{"formula": "Ca3AsP", "sg": "P21/c", "xc": "r2SCAN+rVV10", "B/G": 1.70, "longitudinal sound velocity [km/s]": 5.32, "shear sound velocity [km/s]": 3.05, "average sound speed v_avg [km/s]": 3.39, "Θ_D [K]": 339, "κ_L,min [W/m·K]": 0.72}
{"formula": "Li2SrSiSe4", "sg": "I-42m", "case": "(001) surface", "xc": "r²SCAN", "E_surf [J m⁻²]": 0.51}
{"formula": "Mn4SnS8", "sg": "R-3m", "xc": "r²SCAN", "V_zz at the Sn nucleus [×10²¹ V/m²]": -4.39, "asymmetry parameter η of the Sn EFG tensor": 0.00}
{"formula": "AuAsSe", "sg": "Cm", "case": "at 600 K", "xc": "r2SCAN+rVV10", "median mean free path Λ of thermal energy carriers [nm]": 23, "median phonon group velocity (heat-carrying modes) [km/s]": 1.7, "τ_median of heat-conducting phonons [ps]": 11}